Calculated properties

r²SCAN run on Ba2IrZn2 (C2/m, #12) finished: E_above_hull = 61 meV/atom, cohesion energy = 3.10 eV atom⁻¹, density of states at the Fermi level = 0.52 per eV per atom, band value of the electronic specific heat coefficient = 6.15 mJ/(mol K²), theoretical density = 6.70 g/cm^3, formation energy with SOC = -0.260 eV atom⁻¹
r²SCAN run on Ni3PtN (Pm-3m, #221) finished: E_above_hull = 42 meV/atom, cohesion energy = 4.92 eV atom⁻¹, density of states at the Fermi level = 1.09 per eV per atom, band value of the electronic specific heat coefficient = 12.85 mJ/(mol K²), theoretical density = 11.92 g/cm^3, formation energy with SOC = -0.027 eV atom⁻¹
r2SCAN+rVV10 run on simple cubic bismuth (Bi) (Pm-3m, #221) finished: E_above_hull = 53 meV/atom, cohesion energy = 2.49 eV atom⁻¹, density of states at the Fermi level = 0.52 per eV per atom, band value of the electronic specific heat coefficient = 1.24 mJ/(mol K²), theoretical density = 10.27 g/cm^3, formation energy with SOC = 0.062 eV atom⁻¹; vs observed: Bi (R-3m): cohesive energy = 209.2 kJ/mol, or 2.168 eV per atom (sublimation enthalpy, 298 K), Sommerfeld coefficient = 0.008 mJ/(mol K²), density = 9.78 g/cm³ (printed as specific gravity)
r2SCAN+DMFT at 600 K with a fixed double counting run on Ti2Co3RhIn2 (P42/mcm, #132) finished: proportion of states on the magnetic ions at the poorer edge of the DMFT band gap, defined as 0 if the gap is absent or set by a broad band = 0.00 %, electronic heat capacity coefficient by DMFT = 39.2 mJ/(mol K²)